First-principles data

DFT-LDA run on RbNaCdO2, (001)-cut slab, about 7 Å thick (on the ordered crystal's own axes), with K for the outermost Rb finished: electron affinity (EA) = 2.93 eV